Computed values

[hybrid DFT (HSE06)] NaLaS₂ (sodium lanthanum disulfide) (P4/mmm, No. 123): net moment per formula unit = 0.00 μB
[DFT (r2SCAN)] NbVCo (Amm2, No. 38): net magnetic moment = 0.00 μB per formula unit
[DFT (r2SCAN)] KNaSnSi₃As₆ (C2/c, No. 15): net magnetic moment = 0.00 μB per formula unit
[r2SCAN+rVV10] CuAuI2 (C2/m): total magnetic moment = 0.00 μB/formula unit
[r2SCAN+U] Rb₂VF₆ (C2/m, No. 12) (remark: the magnetic order is undecided): magnetic moment = 1.00 μB per formula unit
[DFT (r2SCAN)] CeRu4P12 (Im-3) (remark: the magnetic order is undecided): magnetic moment per formula unit = 0.00 μB
[DFT (r2SCAN)] LiZn₄N₃ (R3̄m, No. 166): total spin moment = 0.00 μB/formula unit
[DFT-PBEsol] Co₁₀TiAl (Imm2, No. 44) (remark: another spin order may be lower): total magnetic moment per formula unit = 11.19 μB
[r2SCAN+rVV10] CuAu-ordered InAlAs₂ (P4̄m2, No. 115): magnetic moment per formula unit = 0.00 μB
[r2SCANh] BaNbO₂N (P4mm, No. 99): total magnetic moment = 0.00 μB per formula unit
[DFT (r2SCAN)] LaBiF₆ (P6̄m2, No. 187): net magnetic moment = 0.00 μB/formula unit
[r2SCAN+U] AgMo2(PO4)3 (C2): magnetic moment = 0.00 μB per formula unit
[r2SCAN+rVV10] LiNiBr₄ (I4̄, No. 82) (remark: not the ground state; doubtful: it relaxed to a cell whose proportions differ from the given one's by over 8%): magnetic moment per formula unit = 3.0 μB
[DFT (r2SCAN)] Y₂Pt₂O₇ (Fd3̄m, No. 227): total magnetic moment per formula unit = 0.00 μB
[WC] CoSn (Pm-3m) (remark: another spin order may be lower): magnetic moment = 0.61 μB per formula unit
[PBE+D3] La₃Ni (Pnma, No. 62): total magnetic moment per formula unit = 0.00 μB